First-principles data

[DFT (r2SCAN)] cubic Bi3 Zr4 (I-43d, #220): λ_dip (reflectance) = 420 nm, reflectance at the local minimum of the reflection spectrum = 40 %
[DFT (r2SCAN)] rhombohedral Hf3 N8 Sc1 Zr3 (R-3m, #166): λ_dip (reflectance) = 510 nm, reflectance at the local minimum of the reflection spectrum = 9 %
[r²SCAN+rVV10] trigonal I2 P1 Zr2 (P-3m1, #164): λ_dip (reflectance) = 540 nm, reflectance at the local minimum of the reflection spectrum = 21 %
[DFT (r2SCAN)] LaPtSnH2 (P63/mmc): λ_dip (reflectance) = 710 nm, reflectance at the local minimum of the reflection spectrum = 34 %
[DFT (r2SCAN)] tetragonal Fe1 Ni2 Ta1 (P4/mmm, #123): λ_dip (reflectance) = 470 nm, reflectance at the local minimum of the reflection spectrum = 56 %
[r²SCAN+rVV10] monoclinic Sb1 Se3 Te1 (P2_1/m, #11): λ_dip (reflectance) = 540 nm, reflectance at the local minimum of the reflection spectrum = 41 %
[DFT (r2SCAN)] Ta4AlC3 MAX phase: λ_dip (reflectance) = 410 nm, reflectance at the local minimum of the reflection spectrum = 41 %
[DFT (r2SCAN)] tetragonal Ca3 Mg1 Zn4 (P4/mmm, #123): λ_dip (reflectance) = 540 nm, reflectance at the local minimum of the reflection spectrum = 60 %